Computed values

| compound | space group | method | result |
|---|---|---|---|
| NbN (niobium nitride) | I4_1md | MACE-MPA-0+D3(BJ) (machine-learned potential) | volume of the conventional unit cell (8 atoms) 86.30 Å³ |
| LaAlO | P4/nmm | r²SCAN | conventional cell volume (6 atoms) 135.5 Å³ |
| KMoO3 | Pm-3m | r2SCAN+rVV10 | unit cell volume 59.70 Å³; number of atoms in the cell 5; volume per atom 11.94 Å³ |
| V6FeNi | Pm-3 | SevenNet-l3i5 (machine-learned potential) | unit cell volume 101.2 Å³; number of formula units Z 1 |
| PtZnSi | F-43m | PBEsol | unit cell volume 194.1 Å³; number of atoms in the cell 12 |
| RhIn2 | Fm-3m | WC | volume of the conventional unit cell (Z = 4) 253.7 Å³ |
| Ni3Ru | R-3m | PBE | conventional cell volume (hexagonal axes) 141.7 Å³; number of atoms in the cell 12 |
| Li3Zn2SbO6 | C2/m | HSE06 | unit cell volume 231.1 Å³; number of formula units Z 2 |
| CeNi2GaAs | Fmm2 | SevenNet-0 (machine-learned potential) | cell volume (Z = 4) 336.8 Å³ |
| Rb2Al2As2O7 | Imm2 | r²SCAN | cell volume (26 atoms) 466.1 Å³; volume per atom 17.93 Å³ |
| PbSb2O6-type strontium metaantimonate | - | r2SCAN+rVV10 | unit cell volume 129.2 Å³; number of atoms in the cell 9 |
| antiperovskite Ti3AlN | - | r²SCAN | cell volume V 69.51 Å³; number of atoms in the cell 5; volume per atom 13.90 Å³ |
| HfO2 (hafnium oxide) | P4_2/nmc | LAK | unit cell volume (Z = 2) 67.44 Å³ |
| AgH2PO4 | Fdd2 | PBEsol | cell volume V 653.6 Å³; number of atoms in the cell 64; volume per atom 10.21 Å³ |
| Y2MgCu2 | P4/mbm | r²SCAN | unit cell volume (10 atoms) 215.7 Å³ |
| Sr2ZnGa3 | Cm | r²SCAN | volume of the unit cell (Z = 2) 280.8 Å³ |
| HfNb3O8 | Pmmm | MACE-MPA-0 (machine-learned potential) | unit cell volume (12 atoms) 149.2 Å³ |
| B3AlN3As | Cm | r2SCAN+D3(BJ)-ATM | cell volume 140.0 Å³; number of atoms in the cell 16 |
| HfSiAs | P4/nmm | r²SCAN | unit cell volume 106.0 Å³; number of formula units Z 2 |
| YHf3N4 | P6_3/mmc | r²SCAN | unit cell volume 195.7 Å³; number of formula units Z 2 |
| Sc4HfZrIn2 | I4/mmm | HSE12s | unit-cell volume 371.7 Å³; number of formula units Z 2; volume per atom 23.23 Å³ |
| AuSnSb2 | Cmmm | TM | unit cell volume 198.7 Å³; number of formula units Z 2 |
| CuZn2GaTe4 | I-42m | r²SCAN | conventional cell volume (Z = 2) 446.9 Å³ |
| Pt2Sn3 | P6_3/mmc | r²SCAN | volume of the conventional unit cell (10 atoms) 235.8 Å³ |
| HfZrSe2Te2 | P2/m | r2SCAN+D3(BJ) | unit cell volume 170.3 Å³; number of atoms in the cell 6 |
| α-magnesium | - | r²SCAN | cell volume (2 atoms) 44.84 Å³ |
| 2H-vanadium diselenide | - | r2SCAN+rVV10 | unit cell volume (Z = 2) 123.6 Å³; volume per atom 20.60 Å³ |
| FeIr2Al4 | P4_2/mmc | BEEF-vdW | cell volume (Z = 2) 204.5 Å³ |
| ZrWTe4 | C2/m | r2SCAN+rVV10 | unit cell volume (Z = 8) 1376 Å³ |
| SnPb2O4 | P1 | rev-vdW-DF2 | cell volume V (Z = 2) 252.9 Å³ |
| ordered KAs0.5P0.5 | P2_12_12_1 | HSE06 | volume of the unit cell 478.4 Å³; number of atoms in the cell 16; volume per atom 29.90 Å³ |
| Cu4Be3B3S10 | C2 | PBE | unit cell volume (40 atoms) 588.8 Å³; volume per atom 14.72 Å³ |